First-principles data

Q: What does HSE06 give for Cs3RbZn2F9 (space group P-3m1)?
A: The calculated bandgap Eg for a single spin orientation is 7.65 eV.

Q: What does HSE06 give for Rb2ScV3F12 (space group R-3m)?
A: The calculated bandgap Eg for a single spin orientation is 8.74 eV.

Q: What does HSE06 give for CdAl3(BO3)4 (space group R32)?
A: The calculated bandgap Eg for a single spin orientation is 6.42 eV.

Task: estimate the HSE06 result for LaMnO3 (lanthanum manganite) (space group C2/c).
Answer: calculated bandgap Eg for a single spin orientation 5.07 eV

Q: What does HSE06 give for Ba7In(BO3)6 (space group R-3)?
A: The calculated bandgap Eg for a single spin orientation is 5.88 eV.

Q: What does HSE06 give for Rb2Ta3MoO12 (space group R-3m)?
A: The calculated bandgap Eg for a single spin orientation is 4.06 eV.

Task: estimate the HSE06 result for Sr2MgSbO6 (space group R-3).
Answer: calculated bandgap Eg for a single spin orientation 5.43 eV

Q: What does HSE06 give for NaCrPu2N4 (space group Cmcm)?
A: The calculated bandgap Eg for a single spin orientation is 3.11 eV.

Task: estimate the HSE06 result for Na2CaLaF8 (space group Pmmm).
Answer: calculated bandgap Eg for a single spin orientation 9.11 eV

Task: estimate the HSE06 result for Na3Mn3VSe8 (space group R-3m).
Answer: calculated bandgap Eg for a single spin orientation 2.31 eV

Task: estimate the HSE06 result for Ag6CoF12 (space group P-1).
Answer: calculated bandgap Eg for a single spin orientation 2.57 eV